Calculated properties

Compound & Symmetry & Case & Theory & Remark & Result \\
\hline
HgZn2S3 & Fdd2 & V on Zn's site, site 8a at 0 0 1.0, in the growth that favours it most & r²SCAN with HSE06 band edges & - & formation energy at the VBM for charge state +3 -1.01 eV; formation energy at the VBM for charge state +2 -0.82 eV; formation energy at the VBM for charge state +1 -0.49 eV; formation energy at the VBM for charge state 0 1.36 eV \\
Cu2ZnO4 & I41/a & - & r²SCAN & - & mass-specific isochoric heat capacity at 298 K 0.518 J g⁻¹ K⁻¹ \\
sodium neptunium fluoride (Na$_{2}$NpF$_{8}$) & I4/mmm & - & r²SCAN & - & m* of holes parallel to the (001) plane 19 m0 \\
La3Rh9GeB2 & P-3m1 & - & r²SCAN & - & 400–700 nm absorption cross section per volume of a sphere in water in the small-particle limit 13 μm²/μm³; 700–1350 nm absorption cross section per volume of a sphere in water in the small-particle limit 2.8 μm²/μm³ \\
MgGaRhO4 & Imma & at 600 K & r²SCAN & - & lattice heat conductivity 22 W m-1 K-1; isotopically pure κ$_{ph}$ 22 W m-1 K-1; phonon thermal conductivity κ$_{ph}$ in grains of size 100 nm 12 W m-1 K-1; lattice thermal diffusivity 6.0 mm²/s; C$_{V}$ 3.63 MJ/(m³ K); heat-capacity-weighted phonon–phonon linewidth in per cent of frequency 1.2 \\
Mo$_{3}$Te$_{5}$Se & R3 & - & rev-vdW-DF2 & doubtful: the gap is so narrow that the bands may be inverted & m$_{h}$* (harmonic average over directions) 0.548 m0 \\
Zr$_{3}$Ti$_{2}$Sn$_{3}$ intermetallic & P6$_{3}$/mcm & - & r²SCAN & - & imaginary part of the dielectric constant due to interband transitions at 3 eV 11; imaginary part of the dielectric constant due to interband transitions at 5 eV 8.7 \\
HgZnS2 & P-4m2 & - & r²SCAN & - & max. phonon frequency 316 1/cm; highest LO phonon frequency at Γ 307 1/cm; arithmetic mean of the phonon frequencies 178 1/cm; equivalent Debye temperature for the first phonon frequency moment 341 K; widest gap in the phonon density of states 44 1/cm; zero-point energy 33.1 meV atom⁻¹ \\
ZrTe$_{2}$ contact to 1L-WSi$_{2}$N$_{4}$ & - & - & r²SCAN+rVV10 & - & rigid work of separation 0.273 J/m2; vertical separation d$_{z}$ at the interface 3.524 Å; contact work function 5.003 eV; change in vacuum level upon adsorption of the 2D material -0.158 eV \\
silver tantalum oxide (Ag$_{2}$Ta$_{4}$O$_{11}$) & R$\bar{3}$c & $\mathrm{Ag_{i}}$ defect & r²SCAN with HSE06 band edges & - & unpaired electron number in the q = +2 state 1; unpaired electron number in the q = +1 state 0.00; unpaired electron number in the q = -1 state 0.00 \\
B$_{4}$NAsSb$_{2}$ & P3m1 & - & r²SCAN & - & average volume per atom 14.2 A^3/atom \\
Mg$_{2}$ZrPt$_{5}$ intermetallic & I4/mmm & - & r²SCAN & - & magnitude of the Zr quadrupole coupling constant 15.5 MHz; highest-frequency Zr NQR line 4.66 MHz \\
C$_{12}$H$_{10}$O$_{4}$PbS$_{2}$ & C2/c & - & r²SCAN+rVV10 & - & electron density-of-states effective mass 5.8 m0; effective density of states in the conduction band at 300 K 3.5e+20 per cm³; energy separation to the next conduction band 0.00 eV; hole effective mass 13 m0; valence-band density-of-states effective mass 13 m0; valence-band effective DOS at 300 K 1.1e+21 per cm³ \\
Mg$_{2}$Au$_{3}$Al$_{2}$ intermetallic & C2/m & - & r²SCAN & - & real part of the relative permittivity at 633 nm -13; ε″(633 nm) 16 \\
molybdenum phosphide (Mo$_{8}$P$_{5}$) & Pm & - & r²SCAN & - & Mo 4d projected DOS at the Fermi level (states/eV per Mo atom) 0.78; P 3p projected DOS at the Fermi level (states/eV per P atom) 0.068 \\
rubidium magnesium indium oxide (RbMgInO$_{3}$) & Cmcm & - & HSE & - & calculated bandgap 3.58 eV \\
Mg5WRh6 & Immm & - & r²SCAN & - & avg. Im ε$_{inter}$ for λ from 800 to 2500 nm 36 \\
wurtzite aluminum arsenide & P6$_{3}$mc & - & r²SCAN & - & Kurtz–Perry effective second-harmonic generation coefficient d$_{KP}$ 13.2 pm/V; max. d$_{SHG}$ (all polarizations parallel) 26.7 pm/V; Miller δ 0.035 pm/V \\
chromium diantimonide (CrSb$_{2}$) & Pnn2 & under uniaxial strain of -1% in the [100] direction & PET-OMat-S (machine-learned potential) & - & ΔE vs. the undeformed cell 0.430 meV atom⁻¹; applied uniaxial stress (σ > 0 for tension) -0.551 GPa \\
Nb(S2)(P2S6) & Cmce & at 300 K & r²SCAN+rVV10 & - & a-axis κ$_{ph}$ within one 100 nm crystallite 2.5 W m-1 K-1; phonon thermal conductivity in the b direction inside one 100 nm grain 1.4 W m-1 K-1; lattice thermal conductivity along the c axis within a single 100 nm grain 0.43 W m-1 K-1 \\
zircon-type terbium vanadate & - & temperature: 600 K & r²SCAN & - & frequency below which phonons contribute 50% of κ$_{L}$ in 100 nm grains 72 1/cm; frequency below which phonons contribute 90% of κ$_{L}$ in 100 nm grains 315 1/cm \\
AlLiSi$_{2}$O$_{6}$ & C2/c & $\mathrm{F_{O}}$ defect, 8f site at (0.13, 0.27, 0.7), most favorable growth conditions for the defect & r²SCAN with HSE06 band edges & - & formation energy with the Fermi level at midgap 0.50 eV \\
TaRe & Pm-3m & - & GGA-PBEsol & - & average volume per atom 16.0 A^3/atom \\
ordered Hg$_{0.4}$Cd$_{0.4}$Zn$_{0.2}$Se & I$\bar{4}$m2 & - & HSE & - & calculated bandgap 0.75 eV \\
wurtzite-derived Mg$_{2}$PN$_{3}$ & - & $\mathrm{Li_{Mg}}$ defect & DD-RSH-CAM & further charges may be stable & (0/−) defect level above the top of the valence band 1.00 eV; (0/−) defect level below the bottom of the conduction band 5.02 eV \\
WRh$_{2}$Zn intermetallic & Fm$\bar{3}$m & - & GGA-PBEsol & - & average volume per atom 14.1 A^3/atom \\
HfCr2Al4 & I4/mmm & - & r²SCAN & - & R at λ = 450 nm 51 %; R at λ = 550 nm 48 %; R at λ = 633 nm 52 %; R at λ = 650 nm 52 % \\
MgCd2O3 & P-3m1 & - & r²SCAN & - & m$_{e}$* 0.22 m0 \\
ordered K$_{2}$LiAl$_{0.5}$Ga$_{0.5}$P$_{2}$ & I222 & at a pressure of 2 GPa & HSE & - & calculated bandgap 2.59 eV \\
BaSr$_{3}$In$_{3}$ intermetallic & R$\bar{3}$m & - & r²SCAN & - & CIE L* 71; CIELAB red-green coordinate a* 7; CIE 1976 b* coordinate -13; CIELAB chroma C* 14 \\
ordered KTa$_{0.75}$Nb$_{0.25}$O$_{3}$ & Im$\bar{3}$m & +2% biaxial strain parallel to (111), zero out-of-plane strain & r²SCAN-L & - & ΔE vs. the undeformed cell 13.06 meV atom⁻¹; average in-plane stress (tensile positive) 8.491 GPa \\
silver rhodium telluride (AgRh$_{4}$Te$_{8}$) & F$\bar{4}$3m & - & r²SCAN+rVV10 & - & imaginary part of the dielectric constant due to interband transitions at 3 eV 9.8; imaginary part of the dielectric constant due to interband transitions at 5 eV 5.6 \\